crystal & symmetry & theory & result \\
\hline
KSnO$_2$ & P$\bar{1}$ & DFT (r2SCAN) & CB effective mass m$_e$* at 21° from the a* direction 0.46 m₀; m$_e$* at 17° from b 0.70 m₀; m$_e$* (16° from c*) 1.5 m₀ \\
C4H10ClNO3 & P21 & r2SCAN+rVV10 & electron effective mass along b 3.1 m₀; effective electron mass at 2° to the a direction 4.2 m₀; m$_e$* (2° from c*) 9.4 m₀ \\
C12H8CuN8NiO4 & C2/c & r2SCAN+rVV10 & effective electron mass at 14° to the c direction 40 m₀ \\
W$_2$MoTe$_2$Se$_4$ & P3m1 & r2SCAN+rVV10 & conduction-band effective mass parallel to the ab plane 0.49 m₀ \\
C7H7NO4 & Pna21 & r2SCAN+rVV10 & electron mass parallel to the a-axis 1.9 m₀; electron effective mass along b 8.6 m₀; c-axis electron effective mass 18 m₀ \\
AgW$_3$O$_9$F & Cc & DFT (r2SCAN) & effective electron mass at 6° to the a direction 2.7 m₀; electron effective mass along b 3.7 m₀; m$_e$* (6° from c*) 18 m₀ \\
Cs5ScO4 & Pmmn & r2SCAN+rVV10 & electron mass parallel to the a-axis 0.47 m₀; electron effective mass along b 0.77 m₀; c-axis electron effective mass 0.82 m₀ \\
Rb$_2$Y$_2$NpSe$_6$ & C2/m & r2SCAN+rVV10 & electron mass parallel to the a-axis 3.5 m₀; electron effective mass along b 4.9 m₀ \\
NaCdInF$_6$ & P4$_2$nm & DFT (r2SCAN) & conduction-band effective mass parallel to the ab plane 0.54 m₀; c-axis electron effective mass 0.51 m₀ \\
AgIn$_2$SbO$_6$ & R3 & DFT (r2SCAN) & conduction-band effective mass parallel to the ab plane 0.20 m₀; c-axis electron effective mass 0.23 m₀ \\
Li$_2$CdZrF$_8$ & I$\bar{4}$ & DFT (r2SCAN) & conduction-band effective mass parallel to the ab plane 9.5 m₀; c-axis electron effective mass 6.3 m₀ \\
TlCaSeBr & R3m & r2SCAN+rVV10 & conduction-band effective mass parallel to the ab plane 1.1 m₀; c-axis electron effective mass 1.3 m₀ \\